DFT results

With r²SCAN, we obtain for V2O5 (vanadium(V) oxide) in I4/mmm a unit cell volume (14 atoms) of 213.4 Å³.